When a LaSi contact to InAlAs2(110) is calculated with r2SCAN with HSE06 band edges (remark: this method failed a lab check: a barrier's change between two contacts on one III–V crystal; this method failed a lab check: a barrier's change between two nitrides or other such compounds on Si or Ge), the φ_Bn is 0.48 eV and the φ_Bp is 0.88 eV.

When an YTe contact to Si(110) is calculated with r2SCAN with HSE06 band edges (remark: this method failed its lab check), the φ_Bn is 0.35 eV and the φ_Bp is 0.76 eV.

We ran r2SCAN+rVV10 with HSE06 band edges on ML α-In2Se3 (tetrahedral In down) on a TiS2 electrode (remark: this method failed a lab check: a barrier's change between two contacts, against spectra) and found that its φ_Bn is 1.32 eV and its φ_Bp is 0.221 eV.

We ran r2SCAN with HSE06 band edges on Ga on ZnTe(001) (remark: this method failed a lab check: a barrier's change between two contacts on one III–V crystal; this method failed a lab check: a barrier's change between two nitrides or other such compounds on Si or Ge) and found that its φ_Bn is 1.00 eV and its φ_Bp is 0.957 eV.

When a V3Pd contact to CdS(0001) is calculated with r2SCAN with HSE06 band edges (remark: this method failed its lab check), the φ_Bn is -0.36 eV and the φ_Bp is 2.52 eV.

We ran r2SCAN with HSE06 band edges on a HfSi contact to InAlAs2(110) (remark: this method failed a lab check: a barrier's change between two contacts on one III–V crystal; this method failed a lab check: a barrier's change between two nitrides or other such compounds on Si or Ge) and found that its φ_Bn is 0.42 eV and its φ_Bp is 0.94 eV.

We ran r2SCAN+rVV10 with HSE06 band edges on Cmcm BaPd(010) on C2/m Sc2Si2O7(010) (remark: this method failed a lab check: a barrier's change between two metals on one substrate) and found that its φ_Bn is 1.51 eV and its φ_Bp is 4.87 eV.

We ran r2SCAN with HSE06 band edges on a Zr contact to CdTe(110) (remark: this method failed a lab check: a barrier's change between two contacts on one III–V crystal; this method failed a lab check: a barrier's change between two nitrides or other such compounds on Si or Ge) and found that its φ_Bn is -0.0396 eV and its φ_Bp is 1.28 eV.